Task: estimate the r²SCAN+rVV10 shifted to the HSE06 gap result for C$_{11}$H$_{16}$N$_3$O$_8$P [P-1].
Answer: refractive index at long wavelengths 1.81, electronic permittivity 3.28, refractive index at 589 nm 1.92, birefringence at long wavelengths 0.414, birefringence at 589 nm 0.559 and Abbe number 6.6

Task: estimate the r²SCAN+rVV10 shifted to the HSE06 gap result for Ba3Al2As4 [Pnma].
Answer: refractive index at long wavelengths 2.92, electronic permittivity 8.53, refractive index at 589 nm 3.43, birefringence at long wavelengths 0.092, birefringence at 589 nm 0.093 and onset of direct absorption at 1 per μm 1.92 eV

Task: estimate the r²SCAN shifted to the HSE06 gap result for Sr$_2$BeUS$_5$ [Cmc2$_1$].
Answer: refractive index at long wavelengths 2.31, electronic permittivity 5.35, refractive index at 589 nm 2.56, birefringence at long wavelengths 0.240 and onset of direct absorption at 1 per μm 1.99 eV

Q: What does r²SCAN+rVV10 shifted to the HSE06 gap give for Sr$_2$ScInTe$_5$ [Cmc2$_1$]?
A: The refractive index at long wavelengths is 2.88, the electronic permittivity is 8.27, the refractive index at 589 nm is 3.41, the birefringence at long wavelengths is 0.150, the birefringence at 589 nm is 0.292 and the onset of direct absorption at 1 per μm is 1.66 eV.